Computed values

Within DFT-r2SCAN, pyrochlore terbium pyrogermanate is found to have a cell volume V (Z = 8) of 983.8 Å³. Within r²SCAN+U, Rb2PaPuO6 in P4/mmm is found to have a cell volume V (10 atoms) of 163.5 Å³ and a volume per atom of 16.35 Å³. monoclinic ordered CoGe0.5Si0.5 in P21, monoclinic was studied in MACE-MPA-0 (machine-learned potential), where its cell volume V (8 atoms) equals 92.31 Å³. Within DFT-PBE, monoclinic Sc3FeBC3 in Cm, monoclinic is found to have a cell volume V of 185.8 Å³ and a number of formula units Z of 2.